Simulation summary

formula, symmetry, theory, result
orthorhombic MoFe2B4, "Immm, No. 71", DFT-r2SCAN, interband contribution to ε_2 at 0.5 eV 62; interband contribution to ε_2 at 0.75 eV 38; interband contribution to ε_2 at 1 eV 35; interband contribution to ε_2 at 1.25 eV 29; interband contribution to ε_2 at 1.5 eV 25; interband contribution to ε_2 at 2 eV 25
tetragonal MgRh4ZnAl2, "P4/mmm, No. 123", DFT-r2SCAN, intraband plasma frequency 5.94 eV; Fermi velocity v_F (rms) 8.32 ×10⁵ m/s; ρ_0λ product 12.0 ×10⁻¹⁶ Ω m²; lowest plasma frequency ω_p 5.60 eV; largest principal value of ω_p 6.10 eV; figure of merit ρλ along the optimal transport axis 11.4 ×10⁻¹⁶ Ω m²